tetragonal ZrPd6Al (P4/mmm) was studied in DFT (r2SCAN), where its interband part of Im ε(ω) at a photon energy of 0.5 eV equals 20, its interband part of Im ε(ω) at a photon energy of 0.75 eV equals 22, its interband part of Im ε(ω) at a photon energy of 1 eV equals 23, its interband part of Im ε(ω) at a photon energy of 1.25 eV equals 27, its interband part of Im ε(ω) at a photon energy of 1.5 eV equals 28 and its interband part of Im ε(ω) at a photon energy of 2 eV equals 33.
cubic Mg3Rh3Si8 (F-43m) was studied in DFT (r2SCAN), where its interband part of Im ε(ω) at a photon energy of 0.5 eV equals 40, its interband part of Im ε(ω) at a photon energy of 0.75 eV equals 13, its interband part of Im ε(ω) at a photon energy of 1 eV equals 16, its interband part of Im ε(ω) at a photon energy of 1.25 eV equals 22, its interband part of Im ε(ω) at a photon energy of 1.5 eV equals 29 and its interband part of Im ε(ω) at a photon energy of 2 eV equals 20.
orthorhombic Ca2PdPtSn4 (Amm2) was studied in DFT (r2SCAN), where its interband part of Im ε(ω) at a photon energy of 3 eV equals 14 and its interband part of Im ε(ω) at a photon energy of 5 eV equals 6.5.
hexagonal CaFe3Ge2 (P6_3/mmc) was studied in DFT (r2SCAN), where its interband part of Im ε(ω) at a photon energy of 3 eV equals 9.6 and its interband part of Im ε(ω) at a photon energy of 5 eV equals 6.0.
hexagonal Cm3CoAl3Ge2 (P-62m) was studied in DFT (r2SCAN), where its interband part of Im ε(ω) at a photon energy of 0.5 eV equals 11, its interband part of Im ε(ω) at a photon energy of 0.75 eV equals 9.9, its interband part of Im ε(ω) at a photon energy of 1 eV equals 18, its interband part of Im ε(ω) at a photon energy of 1.25 eV equals 24, its interband part of Im ε(ω) at a photon energy of 1.5 eV equals 23 and its interband part of Im ε(ω) at a photon energy of 2 eV equals 26.
CePt2 (Fd-3m) was studied in DFT (r2SCAN), where its interband part of Im ε(ω) at a photon energy of 3 eV equals 17 and its interband part of Im ε(ω) at a photon energy of 5 eV equals 8.2.
Within DFT (r2SCAN), tetragonal Mg2Pd4Pt2P (I4/mmm) is found to have an interband part of Im ε(ω) at a photon energy of 0.5 eV of 51, an interband part of Im ε(ω) at a photon energy of 0.75 eV of 49, an interband part of Im ε(ω) at a photon energy of 1 eV of 44, an interband part of Im ε(ω) at a photon energy of 1.25 eV of 35, an interband part of Im ε(ω) at a photon energy of 1.5 eV of 26 and an interband part of Im ε(ω) at a photon energy of 2 eV of 14.
Within DFT (r2SCAN), rhombohedral YSc2ZrN4 (R3m) is found to have an interband part of Im ε(ω) at a photon energy of 3 eV of 4.2 and an interband part of Im ε(ω) at a photon energy of 5 eV of 5.5.
Within DFT (r2SCAN), ZrRhCu2 (I4/mmm) is found to have an interband part of Im ε(ω) at a photon energy of 0.5 eV of 17, an interband part of Im ε(ω) at a photon energy of 0.75 eV of 13, an interband part of Im ε(ω) at a photon energy of 1 eV of 6.7, an interband part of Im ε(ω) at a photon energy of 1.25 eV of 8.2, an interband part of Im ε(ω) at a photon energy of 1.5 eV of 12 and an interband part of Im ε(ω) at a photon energy of 2 eV of 20.
Within DFT (r2SCAN), orthorhombic HfRhAs (Pnma) is found to have an interband part of Im ε(ω) at a photon energy of 3 eV of 17 and an interband part of Im ε(ω) at a photon energy of 5 eV of 9.4.
Within DFT (r2SCAN), orthorhombic La3Ag2In9 (Immm) is found to have an interband part of Im ε(ω) at a photon energy of 3 eV of 16 and an interband part of Im ε(ω) at a photon energy of 5 eV of 6.0.
Within DFT (r2SCAN), Y2Ru (P-62m) is found to have an interband part of Im ε(ω) at a photon energy of 0.5 eV of 89, an interband part of Im ε(ω) at a photon energy of 0.75 eV of 61, an interband part of Im ε(ω) at a photon energy of 1 eV of 35, an interband part of Im ε(ω) at a photon energy of 1.25 eV of 25, an interband part of Im ε(ω) at a photon energy of 1.5 eV of 26 and an interband part of Im ε(ω) at a photon energy of 2 eV of 24.
Within r2SCAN+rVV10, Bi3TeS2 (P-3m1) is found to have an interband part of Im ε(ω) at a photon energy of 0.5 eV of 11, an interband part of Im ε(ω) at a photon energy of 0.75 eV of 6.9, an interband part of Im ε(ω) at a photon energy of 1 eV of 6.7, an interband part of Im ε(ω) at a photon energy of 1.25 eV of 7.5, an interband part of Im ε(ω) at a photon energy of 1.5 eV of 8.5 and an interband part of Im ε(ω) at a photon energy of 2 eV of 16.
Within DFT (r2SCAN), Ba2Pd4Ga3Sn (P-4m2) is found to have an interband part of Im ε(ω) at a photon energy of 0.5 eV of 88, an interband part of Im ε(ω) at a photon energy of 0.75 eV of 46, an interband part of Im ε(ω) at a photon energy of 1 eV of 39, an interband part of Im ε(ω) at a photon energy of 1.25 eV of 29, an interband part of Im ε(ω) at a photon energy of 1.5 eV of 23 and an interband part of Im ε(ω) at a photon energy of 2 eV of 12.
Within DFT (r2SCAN), SrLa3Ir8 (R3m) is found to have an interband part of Im ε(ω) at a photon energy of 3 eV of 14 and an interband part of Im ε(ω) at a photon energy of 5 eV of 9.4.
Within DFT (r2SCAN), BaSrPdSi3 (Fmmm) is found to have an interband part of Im ε(ω) at a photon energy of 0.5 eV of 36, an interband part of Im ε(ω) at a photon energy of 0.75 eV of 21, an interband part of Im ε(ω) at a photon energy of 1 eV of 19, an interband part of Im ε(ω) at a photon energy of 1.25 eV of 14, an interband part of Im ε(ω) at a photon energy of 1.5 eV of 15 and an interband part of Im ε(ω) at a photon energy of 2 eV of 7.1.
rhombohedral Cu4SbP10 (R3m) was studied in DFT (r2SCAN), where its interband part of Im ε(ω) at a photon energy of 0.5 eV equals 11, its interband part of Im ε(ω) at a photon energy of 0.75 eV equals 10, its interband part of Im ε(ω) at a photon energy of 1 eV equals 7.7, its interband part of Im ε(ω) at a photon energy of 1.25 eV equals 11, its interband part of Im ε(ω) at a photon energy of 1.5 eV equals 9.8 and its interband part of Im ε(ω) at a photon energy of 2 eV equals 12.
orthorhombic Ti4C2P (Cmcm) was studied in DFT (r2SCAN), where its interband part of Im ε(ω) at a photon energy of 0.5 eV equals 47, its interband part of Im ε(ω) at a photon energy of 0.75 eV equals 48, its interband part of Im ε(ω) at a photon energy of 1 eV equals 38, its interband part of Im ε(ω) at a photon energy of 1.25 eV equals 26, its interband part of Im ε(ω) at a photon energy of 1.5 eV equals 21 and its interband part of Im ε(ω) at a photon energy of 2 eV equals 14.
tetragonal Ru2MnGa (P4/mmm) was studied in DFT (r2SCAN), where its interband part of Im ε(ω) at a photon energy of 3 eV equals 21 and its interband part of Im ε(ω) at a photon energy of 5 eV equals 9.2.
Within DFT (r2SCAN), tetragonal SmFeSi (P4/nmm) is found to have an interband part of Im ε(ω) at a photon energy of 0.5 eV of 73, an interband part of Im ε(ω) at a photon energy of 0.75 eV of 36, an interband part of Im ε(ω) at a photon energy of 1 eV of 25, an interband part of Im ε(ω) at a photon energy of 1.25 eV of 22, an interband part of Im ε(ω) at a photon energy of 1.5 eV of 19 and an interband part of Im ε(ω) at a photon energy of 2 eV of 14.
Within DFT (r2SCAN), tetragonal Fe5AlSi4 (P4/mmm) is found to have an interband part of Im ε(ω) at a photon energy of 3 eV of 15 and an interband part of Im ε(ω) at a photon energy of 5 eV of 6.9.
Within DFT (r2SCAN), TiNbCAs (P63mc) is found to have an interband part of Im ε(ω) at a photon energy of 0.5 eV of 63, an interband part of Im ε(ω) at a photon energy of 0.75 eV of 49, an interband part of Im ε(ω) at a photon energy of 1 eV of 40, an interband part of Im ε(ω) at a photon energy of 1.25 eV of 32, an interband part of Im ε(ω) at a photon energy of 1.5 eV of 27 and an interband part of Im ε(ω) at a photon energy of 2 eV of 18.
cubic Ba4AgZr3O12 (Im-3m) was studied in DFT (r2SCAN), where its interband part of Im ε(ω) at a photon energy of 3 eV equals 2.2 and its interband part of Im ε(ω) at a photon energy of 5 eV equals 0.32.
Within DFT (r2SCAN), monoclinic Y3Au4Al7 (C2/m) is found to have an interband part of Im ε(ω) at a photon energy of 0.5 eV of 65, an interband part of Im ε(ω) at a photon energy of 0.75 eV of 51, an interband part of Im ε(ω) at a photon energy of 1 eV of 44, an interband part of Im ε(ω) at a photon energy of 1.25 eV of 36, an interband part of Im ε(ω) at a photon energy of 1.5 eV of 30 and an interband part of Im ε(ω) at a photon energy of 2 eV of 20.
SrNi2P (R-3m) was studied in DFT (r2SCAN), where its interband part of Im ε(ω) at a photon energy of 3 eV equals 7.6 and its interband part of Im ε(ω) at a photon energy of 5 eV equals 3.9.
orthorhombic LaPd4Al (Cmmm) was studied in DFT (r2SCAN), where its interband part of Im ε(ω) at a photon energy of 0.5 eV equals 88, its interband part of Im ε(ω) at a photon energy of 0.75 eV equals 60, its interband part of Im ε(ω) at a photon energy of 1 eV equals 39, its interband part of Im ε(ω) at a photon energy of 1.25 eV equals 30, its interband part of Im ε(ω) at a photon energy of 1.5 eV equals 25 and its interband part of Im ε(ω) at a photon energy of 2 eV equals 18.
cubic ZrPd7 (Fm-3m) was studied in DFT (r2SCAN), where its interband part of Im ε(ω) at a photon energy of 0.5 eV equals 134, its interband part of Im ε(ω) at a photon energy of 0.75 eV equals 66, its interband part of Im ε(ω) at a photon energy of 1 eV equals 38, its interband part of Im ε(ω) at a photon energy of 1.25 eV equals 26, its interband part of Im ε(ω) at a photon energy of 1.5 eV equals 19 and its interband part of Im ε(ω) at a photon energy of 2 eV equals 22.
orthorhombic SrMgCu10 (Pmmm) was studied in DFT (r2SCAN), where its interband part of Im ε(ω) at a photon energy of 0.5 eV equals 114, its interband part of Im ε(ω) at a photon energy of 0.75 eV equals 51, its interband part of Im ε(ω) at a photon energy of 1 eV equals 28, its interband part of Im ε(ω) at a photon energy of 1.25 eV equals 26, its interband part of Im ε(ω) at a photon energy of 1.5 eV equals 17 and its interband part of Im ε(ω) at a photon energy of 2 eV equals 10.
monoclinic PdAuGe2 (P2_1/m) was studied in DFT (r2SCAN), where its interband part of Im ε(ω) at a photon energy of 0.5 eV equals 86, its interband part of Im ε(ω) at a photon energy of 0.75 eV equals 70, its interband part of Im ε(ω) at a photon energy of 1 eV equals 54, its interband part of Im ε(ω) at a photon energy of 1.25 eV equals 40, its interband part of Im ε(ω) at a photon energy of 1.5 eV equals 31 and its interband part of Im ε(ω) at a photon energy of 2 eV equals 24.
Within DFT (r2SCAN), tetragonal CaIrAs (I4_1md) is found to have an interband part of Im ε(ω) at a photon energy of 3 eV of 7.6 and an interband part of Im ε(ω) at a photon energy of 5 eV of 5.0.
Within DFT (r2SCAN), orthorhombic RhPd2PtGe2 (Pmc2_1) is found to have an interband part of Im ε(ω) at a photon energy of 3 eV of 15 and an interband part of Im ε(ω) at a photon energy of 5 eV of 8.4.
Within DFT (r2SCAN), Sr2Ni5Ge4 (C2/m) is found to have an interband part of Im ε(ω) at a photon energy of 0.5 eV of 63, an interband part of Im ε(ω) at a photon energy of 0.75 eV of 29, an interband part of Im ε(ω) at a photon energy of 1 eV of 23, an interband part of Im ε(ω) at a photon energy of 1.25 eV of 21, an interband part of Im ε(ω) at a photon energy of 1.5 eV of 19 and an interband part of Im ε(ω) at a photon energy of 2 eV of 13.